Simulation summary

Crystal  Space group  Case  Functional  Remark  Result
HfLi2Ag2Hg  Cm, No. 8  -  DFT-r2SCAN  -  density of states within about 0.4 eV of the Fermi level 0.425 states/eV per atom
ScWCr4  F-43m, No. 216  neutral Sc_Cr, 24-atom simulation cell  r²SCAN+rVV10  -  density of states within about 0.4 eV of the Fermi level 0.564 states/eV per atom
Ti2Co4GaAl  P4/mmm  P4/mmm order with 100% unlike pairs  DFT-PBEsol  -  density of states within about 0.4 eV of the Fermi level 0.582 states/eV per atom; spin polarisation near the Fermi level 37.80 %; largest spin moment on one atom 0.560 μB
MnRh  Pm-3m  neutral Mn vacancy, 32-atom cell  DFT-r2SCAN  -  density of states within about 0.4 eV of the Fermi level 0.835 states/eV per atom; spin polarisation near the Fermi level 59.89 %; net spin moment of the cell 60.21 μB; largest spin moment on one atom 3.591 μB
LiFeSnPbO6  R3, No. 146  -  LDA+SOC  -  density of states within about 0.4 eV of the Fermi level 0.385 states/eV per atom; largest spin moment on one atom 1.301 μB; largest orbital moment on one atom, in size 0.047 μB
Sr2In2Sn3  C2/m, No. 12  -  DFT-PBEsol  -  density of states within about 0.4 eV of the Fermi level 0.406 states/eV per atom
Sn7Ga2O6  C2/m, No. 12  -  DFT-HSE06  -  density of states within about 0.4 eV of the Fermi level 0.184 states/eV per atom
ThIrAl  P31m  -  DFT-HSE06  -  density of states within about 0.4 eV of the Fermi level 0.478 states/eV per atom
TiRu2Ni2Al3  Amm2  Co substituting for Ru, 25% Co  DFT-PBEsol  -  density of states within about 0.4 eV of the Fermi level 0.490 states/eV per atom
Li3BaTa4O12  Im-3, No. 204  neutral V_O, 40-atom simulation cell  DFT-r2SCAN  -  density of states within about 0.4 eV of the Fermi level 0.164 states/eV per atom
Zn7Al  Fm-3m, No. 225  neutral V_Zn (next to 12 Zn), 32-atom simulation cell  r²SCAN+D3(BJ)  -  density of states within about 0.4 eV of the Fermi level 0.276 states/eV per atom
MgCoNi2C  P4/mmm, No. 123  -  BEEF-vdW  -  density of states within about 0.4 eV of the Fermi level 0.631 states/eV per atom
Ru4IrCo9  P3m1, No. 156  Mn_Co (site 2 of 9), with 2.78% manganese  optPBE-vdW  doubtful  density of states within about 0.4 eV of the Fermi level 1.167 states/eV per atom; spin polarisation near the Fermi level -14.74 %; net spin moment of the cell 42.7 μB; largest spin moment on one atom 2.328 μB
Ir4GaSn2Pb  P-6m2, No. 187  2:2 superlattice  DFT-r2SCAN  -  density of states within about 0.4 eV of the Fermi level 0.442 states/eV per atom
4Hb-TaSe2  -  Te_Se (site 1 of 2), 1 out of 24  DFT-r2SCAN  -  density of states within about 0.4 eV of the Fermi level 0.529 states/eV per atom
Nb3WFe2  P4/mmm, No. 123  FM  DFT-HSE06  -  density of states within about 0.4 eV of the Fermi level 0.561 states/eV per atom; spin polarisation near the Fermi level 20.38 %; largest spin moment on one atom 2.748 μB
HfZr3Pb2As2  P3m1, No. 156  -  r²SCAN+rVV10+SOC  -  density of states within about 0.4 eV of the Fermi level 0.660 states/eV per atom
BaCaRu3O10  Cm, No. 8  -  GAM  -  density of states within about 0.4 eV of the Fermi level 0.487 states/eV per atom; spin polarisation near the Fermi level 5.67 %; largest spin moment on one atom 0.811 μB
NaLi2S9  Imm2, No. 44  -  DFT-r2SCAN  -  density of states within about 0.4 eV of the Fermi level 0.171 states/eV per atom
HfZr3Co4Pt4In4  P-43m, No. 215  FM configuration  DFT-HSE06  -  density of states within about 0.4 eV of the Fermi level 0.146 states/eV per atom; spin polarisation near the Fermi level 69.75 %; largest spin moment on one atom 1.899 μB
Nb3W  Pm-3n  -  DFT-r2SCAN  -  density of states within about 0.4 eV of the Fermi level 1.135 states/eV per atom
6H-BaFeO3  P63/mmc, No. 194  S_O (site 2 of 2), 1 out of 18  r²SCAN+rVV10  -  density of states within about 0.4 eV of the Fermi level 0.247 states/eV per atom; spin polarisation near the Fermi level -83.51 %; net spin moment of the cell 20 μB; largest spin moment on one atom 3.777 μB
NbMo3Se3Te5  P3m1, No. 156  -  DFT (LDA)  -  density of states within about 0.4 eV of the Fermi level 0.304 states/eV per atom
Zr2Rh2InGa  Amm2  -  AM05  -  density of states within about 0.4 eV of the Fermi level 0.741 states/eV per atom